Calculated properties

YNbSe4 (space group C2/c) | r2SCAN meta-GGA | average volume per atom 24.9 Å³ per atom
ordered LaGa₀.₅Al₃.₅ (space group P4mm) | r2SCAN meta-GGA | shortest Ga–Al distance 2.53 Å | Al–Al nearest-neighbor distance 2.57 Å | shortest La–Al distance 3.31 Å
SnNi₈ (space group I4/mmm) | r2SCAN meta-GGA | volume dependence of the magnetic moment, ∂ln m/∂ln V 2.00 | inverse volume compressibility 194 GPa
Ac₂IF₅ (space group Immm) | r2SCAN shifted to the HSE06 gap | energy at which direct absorption first reaches 1 per micrometre 5.89 eV | calculated E_onset − Eg 0.11 eV | energy at which direct absorption first reaches 10 per micrometre 6.35 eV | direct optical absorption coefficient α at λ = 589 nm 0.00 per μm | theoretical maximum power conversion efficiency of a 0.5 μm thick solar cell from direct absorption 0.0 %